Within r²SCAN+U, the iron titanium oxide Fe3TiO6 (P1, triclinic) is found to have a ρ_calc of 4.99 g/cm3 and a ΔE vs. competing phases of 20 meV per atom. Within PBEsol, RaPdBr6 (R-3m) is found to have a frequency of the lowest Γ-point optical mode (negative values denote imaginary frequencies) of -30.36 cm^-1.